NbSi5C6 (space group P-4m2) was studied in PBEsol, where its volume of the conventional unit cell (Z = 1) equals 131.5 Å³.
C2Cr4GaZn (space group P-6m2, no. 187) was studied in r2SCAN, where its volume of the conventional unit cell equals 95.60 Å³ and its number of atoms in the cell equals 8.
Within r2SCAN+U, O12Tb5V2 (space group P-1, no. 2) is found to have a volume of the conventional unit cell of 244.9 Å³ and a number of formula units Z of 1.
AuBi3Na2S8Zr (space group C2/m, no. 12) was studied in HSE06, where its volume of the conventional unit cell equals 740.4 Å³ and its number of formula units Z equals 2.
Within PET-OMat-S (machine-learned potential), Ag3NaS4Sr2 (space group Cm, no. 8) is found to have a volume of the conventional unit cell (20 atoms) of 462.6 Å³.
Within r2SCAN+rVV10, CN4Ni2Zr (space group C2/m, no. 12) is found to have a volume of the conventional unit cell (32 atoms) of 362.9 Å³.
LaRhSb (space group Pnma, no. 62) was studied in r2SCAN, where its volume of the conventional unit cell equals 282.1 Å³ and its number of atoms in the cell equals 12.
Within r2SCAN+rVV10, MgPt7Si2 (space group I4/mmm, no. 139) is found to have a volume of the conventional unit cell of 304.6 Å³ and a number of formula units Z of 2.
1T-PtTe2 was studied in r2SCAN+SOC, where its volume of the conventional unit cell equals 78.86 Å³ and its number of formula units Z equals 1.
Within r2SCAN, MoPt2-type Pt2V is found to have a volume of the conventional unit cell of 87.30 Å³ and a number of atoms in the cell of 6.
InRbScSe3 (space group C2/m, no. 12) was studied in r2SCAN+rVV10, where its volume of the conventional unit cell equals 727.2 Å³ and its number of formula units Z equals 4.
Within r2SCAN+SOC, Ir4ScY (space group F-43m, no. 216) is found to have a volume of the conventional unit cell (Z = 4) of 416.4 Å³.
HfO4Sn (space group P2_1/c, no. 14) was studied in PET-OMAD-S (machine-learned potential), where its volume of the conventional unit cell (12 atoms) equals 147.6 Å³.
Within optB86b-vdW, BiISe (space group Pnma, no. 62) is found to have a volume of the conventional unit cell (Z = 4) of 393.1 Å³.
Within PBEsol, BaCa6 (space group R-3, no. 148) is found to have a volume of the conventional unit cell (hexagonal axes, 21 atoms) of 889.8 Å³.
Ge2MoSi4Ta2 (space group C2, no. 5) was studied in PBEsol, where its volume of the conventional unit cell equals 260.7 Å³, its number of atoms in the cell equals 18 and its volume per atom equals 14.48 Å³.